{"compound": "SrOsF6", "space_group": "R-3m", "method": "SCAN+rVV10", "remark": "another spin order may be lower", "magnetic moment [μB per formula unit]": 2.0}
{"compound": "(H3O)LiSO4", "space_group": "R3", "method": "r2SCAN meta-GGA", "total magnetic moment [μB per formula unit]": 0.00}
{"compound": "NiWO4", "space_group": "P2/c", "method": "HSE06 hybrid DFT", "magnetic moment per formula unit [μB]": 0.00}
{"compound": "Co1 N3 Sr3", "space_group": "Cmcm", "method": "N12", "magnetic moment [μB per formula unit]": 0.00}